Simulation summary

formula, space group, method, result
tetragonal Ni4RhFeMg2C2, "I4/mmm, #139", PET-OMat-S (machine-learned potential), volume of the conventional unit cell (20 atoms) 228.0 Å³
trigonal Al2Ga4NSb5, "P3m1, #156", HSE, cell volume V (12 atoms) 314.5 Å³
orthorhombic VAgNa4Cl8, "Cmmm, #65", r2SCAN+rVV10, unit cell volume 662.5 Å³; number of formula units Z 2
rhombohedral CdCs2S2O6, "R-3m, #166", MACE-MPA-0+D3(BJ) (machine-learned potential), "unit cell volume (hexagonal axes, 33 atoms) 602.6 Å³"
orthorhombic In2Ag3Mg3, "Pmmn, #59", r²SCAN, volume of the unit cell (16 atoms) 311.4 Å³
orthorhombic Bi2Mg4AsPO12, "Amm2, #38", GGA-PBEsol, unit cell volume 508.6 Å³; number of atoms in the cell 40
monoclinic Ir8Fe3, "C2/m, #12", r²SCAN, unit-cell volume (Z = 2) 301.6 Å³
tetragonal AlAuPd2, "P4/mmm, #123", DFT-LDA, unit-cell volume (Z = 1) 57.81 Å³
hexagonal CdTe, -, r²SCAN, unit cell volume (4 atoms) 141.1 Å³
trigonal WNbS2Te2, "P3m1, #156", PBE+D3(BJ), unit cell volume 127.8 Å³; number of formula units Z 1; volume per atom 21.29 Å³
trigonal Si6GeC5, "P31m, #157", r²SCAN, unit cell volume 141.1 Å³; number of atoms in the cell 12; volume per atom 11.76 Å³
Sn3Si5, P-43m, GFN1-xTB (tight binding), unit-cell volume 204.7 Å³; number of atoms in the cell 8; volume per atom 25.58 Å³
rhombohedral Cr2YLaO6, "R3, #146", MACE-MPA-0 (machine-learned potential), "cell volume (hexagonal axes, 30 atoms) 359.1 Å³"
hexagonal Cu2La2KAs3, "P63/mmc, #194", r²SCAN, unit-cell volume 400.0 Å³; number of formula units Z 2
wurtzite GaP, "P63mc, #186", GGA-PBE, unit-cell volume 83.36 Å³; number of atoms in the cell 4
monoclinic Si4H8N2S2, "C2/c, #15", r2SCAN+rVV10, unit cell volume 881.8 Å³; number of atoms in the cell 64